DFT results

formula, symmetry, theory, result
Mg2Ag6Ga intermetallic, P4_2/mnm, r2SCAN, "electrons per atom (filled shells, Ag 4d) 9.9; band centre from the Fermi level (filled shells, Ag 4d) -5.26 eV; electrons per atom (filled shells, Ga 4s) 1.5; band centre from the Fermi level (filled shells, Ga 4s) -6.63 eV; electrons per atom (filled shells, Ga 4p) 3.1; band centre from the Fermi level (filled shells, Ga 4p) -3.25 eV"
LaYRu4P4, P4/mmm, r2SCAN, "electrons per atom (filled shells, La 5d) 2.1; band centre from the Fermi level (filled shells, La 5d) -2.94 eV; electrons per atom (filled shells, La 4f) 0.2; band centre from the Fermi level (filled shells, La 4f) -1.78 eV; electrons per atom (filled shells, Y 4d) 2.1; band centre from the Fermi level (filled shells, Y 4d) -3.35 eV"
KScO2, R-3m, r2SCAN, "electrons per atom (filled shells, K 3p) 6.0; band centre from the valence band top (filled shells, K 3p) -12.38 eV; electrons per atom (filled shells, Sc 3d) 1.2; band centre from the valence band top (filled shells, Sc 3d) -1.88 eV; electrons per atom (filled shells, O 2p) 5.1; band centre from the valence band top (filled shells, O 2p) -1.41 eV"
ordered Cu7In0.5Ga0.5, P4/mmm, r2SCAN, "electrons per atom (filled shells, Cu 3d) 9.8; band centre from the Fermi level (filled shells, Cu 3d) -3.16 eV; electrons per atom (filled shells, In 5s) 1.3; band centre from the Fermi level (filled shells, In 5s) -6.70 eV; electrons per atom (filled shells, In 5p) 2.8; band centre from the Fermi level (filled shells, In 5p) -4.16 eV"
thallium cadmium indium bromide TlCdInBr4, P2_1/m, r²SCAN+rVV10, "electrons per atom (filled shells, Tl 6s) 2.0; band centre from the valence band top (filled shells, Tl 6s) -3.91 eV; electrons per atom (filled shells, Tl 6p) 0.8; electrons per atom (filled shells, Cd 4d) 10; band centre from the valence band top (filled shells, Cd 4d) -7.92 eV; electrons per atom (filled shells, In 5s) 1.9"
Y2ScIn intermetallic, P2_1/m, r2SCAN, "electrons per atom (filled shells, Y 4d) 2.0; band centre from the Fermi level (filled shells, Y 4d) -1.27 eV; electrons per atom (filled shells, Sc 3d) 1.7; band centre from the Fermi level (filled shells, Sc 3d) -0.90 eV; electrons per atom (filled shells, In 5s) 1.2; band centre from the Fermi level (filled shells, In 5s) -5.76 eV"
RbGeClF2, P21/m, r²SCAN+rVV10, "electrons per atom (filled shells, Rb 4p) 6.0; band centre from the valence band top (filled shells, Rb 4p) -9.25 eV; electrons per atom (filled shells, Ge 4s) 1.6; band centre from the valence band top (filled shells, Ge 4s) -4.69 eV; electrons per atom (filled shells, Ge 4p) 1.2; band centre from the valence band top (filled shells, Ge 4p) -3.31 eV"
RbMgSbS3, P21/m, r²SCAN+rVV10, "electrons per atom (filled shells, Rb 4p) 6.0; band centre from the valence band top (filled shells, Rb 4p) -10.26 eV; electrons per atom (filled shells, Sb 5s) 1.9; band centre from the valence band top (filled shells, Sb 5s) -7.69 eV; electrons per atom (filled shells, Sb 5p) 2.3; electrons per atom (filled shells, S 3p) 5.0"
elpasolite Rb2KInF6, -, r2SCAN, "electrons per atom (filled shells, In 5p) 0.5; band centre from the valence band top (filled shells, In 5p) -1.86 eV; electrons per atom (filled shells, F 2p) 5.7; band centre from the valence band top (filled shells, F 2p) -0.80 eV"
thallium yttrium copper fluoride TlYCu2F8, I422, r²SCAN+U, "electrons per atom (filled shells, Tl 6s) 1.9; band centre from the valence band top (filled shells, Tl 6s) -1.42 eV; electrons per atom (filled shells, Tl 6p) 0.4; band centre from the valence band top (filled shells, Tl 6p) -3.52 eV; electrons per atom (filled shells, Y 4d) 0.9; band centre from the valence band top (filled shells, Y 4d) -4.11 eV"
TaAsPCl13, Cmc2_1, r²SCAN+rVV10, "electrons per atom (filled shells, Ta 5d) 3.2; electrons per atom (filled shells, As 4s) 1.8; band centre from the valence band top (filled shells, As 4s) -8.96 eV; electrons per atom (filled shells, As 4p) 2.3; electrons per atom (filled shells, P 3p) 2.5; electrons per atom (filled shells, Cl 3p) 5.3"
Sr2Pd4AgSn3, P-4m2, r2SCAN, "electrons per atom (filled shells, Sn 5p) 3.0; band centre from the Fermi level (filled shells, Sn 5p) -2.68 eV"
TaFeCo, Imma, r2SCAN, "electrons per atom (filled shells, Ta 5d) 4.1; band centre from the Fermi level (filled shells, Ta 5d) -2.65 eV; electrons per atom (filled shells, Fe 3d) 6.7; band centre from the Fermi level (filled shells, Fe 3d) -2.91 eV; electrons per atom (filled shells, Co 3d) 7.8; band centre from the Fermi level (filled shells, Co 3d) -2.54 eV"
SrCoZn2Ga intermetallic, P4/mmm, r2SCAN, "electrons per atom (filled shells, Co 3d) 8.1; band centre from the Fermi level (filled shells, Co 3d) -2.15 eV; electrons per atom (filled shells, Zn 3d) 10; band centre from the Fermi level (filled shells, Zn 3d) -7.38 eV; electrons per atom (filled shells, Ga 4s) 1.5; band centre from the Fermi level (filled shells, Ga 4s) -6.46 eV"
Ta6Mn7 intermetallic, R-3m, r2SCAN, "electrons per atom (filled shells, Ta 5d) 4.1; band centre from the Fermi level (filled shells, Ta 5d) -2.14 eV; electrons per atom (filled shells, Mn 3d) 5.7; band centre from the Fermi level (filled shells, Mn 3d) -2.51 eV"
SrZnSbF, P4/nmm, r2SCAN, "electrons per atom (filled shells, F 2p) 5.8; band centre from the valence band top (filled shells, F 2p) -6.62 eV"
ZnIn6Ga3, P21/c, r2SCAN, "electrons per atom (filled shells, Zn 3d) 9.9; band centre from the Fermi level (filled shells, Zn 3d) -7.84 eV; electrons per atom (filled shells, In 5s) 1.2; band centre from the Fermi level (filled shells, In 5s) -4.91 eV; electrons per atom (filled shells, In 5p) 1.8; band centre from the Fermi level (filled shells, In 5p) -3.60 eV"
scandium palladium antimonide ScPd9Sb2, P4/mmm, r2SCAN, "electrons per atom (filled shells, Sc 3d) 1.7; band centre from the Fermi level (filled shells, Sc 3d) -2.86 eV; electrons per atom (filled shells, Pd 4d) 9.4; band centre from the Fermi level (filled shells, Pd 4d) -3.09 eV; electrons per atom (filled shells, Sb 5s) 1.6; band centre from the Fermi level (filled shells, Sb 5s) -10.10 eV"
thallium copper zinc fluoride Tl3CuZn2F9, C2/m, r²SCAN+U, "electrons per atom (filled shells, Tl 6s) 1.9; band centre from the valence band top (filled shells, Tl 6s) -1.88 eV; electrons per atom (filled shells, Tl 6p) 0.5; band centre from the valence band top (filled shells, Tl 6p) -3.55 eV; electrons per atom (filled shells, Cu 3d) 9.1; band centre from the valence band top (filled shells, Cu 3d) -3.63 eV"
TiSbTe4, C2/m, r²SCAN+rVV10, "electrons per atom (filled shells, Ti 3d) 2.7; band centre from the Fermi level (filled shells, Ti 3d) -1.98 eV; electrons per atom (filled shells, Sb 5s) 1.8; band centre from the Fermi level (filled shells, Sb 5s) -9.16 eV; electrons per atom (filled shells, Sb 5p) 2.8; electrons per atom (filled shells, Te 5s) 1.9"
sodium copper chromium selenide NaCuCrSe3, P2_1/m, r2SCAN, "electrons per atom (filled shells, Cu 3d) 9.6; band centre from the Fermi level (filled shells, Cu 3d) -2.61 eV; electrons per atom (filled shells, Cr 3d) 4.8; band centre from the Fermi level (filled shells, Cr 3d) -2.07 eV; electrons per atom (filled shells, Se 4p) 4.7; band centre from the Fermi level (filled shells, Se 4p) -2.79 eV"
La4AgSe2S, P2/m, r²SCAN+rVV10, "electrons per atom (filled shells, Se 4p) 4.4; band centre from the Fermi level (filled shells, Se 4p) -4.21 eV; electrons per atom (filled shells, S 3p) 4.5; band centre from the Fermi level (filled shells, S 3p) -4.36 eV"
C12H12Cl3NO2, P-1, r²SCAN+rVV10, "electrons per atom (filled shells, N 2p) 3.3; band centre from the valence band top (filled shells, N 2p) -5.29 eV; electrons per atom (filled shells, Cl 3p) 5.0; band centre from the valence band top (filled shells, Cl 3p) -3.78 eV"
Sc4SnGeC, Cmcm, r2SCAN, "electrons per atom (filled shells, Sc 3d) 1.7; band centre from the Fermi level (filled shells, Sc 3d) -2.39 eV; electrons per atom (filled shells, Sn 5s) 1.4; band centre from the Fermi level (filled shells, Sn 5s) -7.73 eV; electrons per atom (filled shells, Sn 5p) 3.4; band centre from the Fermi level (filled shells, Sn 5p) -2.24 eV"